{"formula": "IrIn2", "sg": "Fddd, No. 70", "xc": "DFT-PBEsol", "unit cell volume [Å³]": 941.1, "number of formula units Z": 16}